DFT results

* Ni6RuPt (space group P4/mmm, no. 123): r2SCAN meta-GGA average spin moment per Ru atom including induced moments 1.71 Bohr magnetons, average spin moment per Pt atom including induced moments 0.26 Bohr magnetons
* CsEuInTe3 (space group Cmcm, no. 63): r²SCAN+U average spin moment per Eu atom including induced moments 6.96 Bohr magnetons